Computed values

- Sc-Ga compound Sc₃Ga [P6₃/mmc, No. 194]: DFT (PBEsol) mean energy of a set of vacancies 1.26 eV
- Mn-Ga-Al compound MnGa₄Al [I4/mcm, No. 140]: r2SCAN meta-GGA mean energy of a set of vacancies 0.77 eV
- Ba-Pd-Al compound Ba₂PdAl [R3m, No. 160]: r2SCAN+rVV10 mean energy of a set of vacancies 0.91 eV
- Ba-Zn compound Ba₅Zn₆ [Cmmm, No. 65]: r2SCAN meta-GGA mean energy of a set of vacancies 0.83 eV
- σ-Nb₂Al: r2SCAN meta-GGA mean energy of a set of vacancies 2.77 eV
- Mn₅Si (manganese silicide) [C2/m, No. 12]: r2SCAN meta-GGA mean energy of a set of vacancies 1.64 eV
- Ba-In-Bi compound Ba₅In₄Bi₅ [P4nc, No. 104]: r2SCAN+rVV10 mean energy of a set of vacancies 0.48 eV
- W-Ru-Ir compound WRu₂Ir [P4/mmm, No. 123]: r2SCAN meta-GGA mean energy of a set of vacancies 3.14 eV
- Ni-Pt compound Ni₄Pt [Imma, No. 74]: r2SCAN meta-GGA mean energy of a set of vacancies 0.97 eV
- Mg2Au [Pnma]: r2SCAN meta-GGA mean energy of a set of vacancies 0.85 eV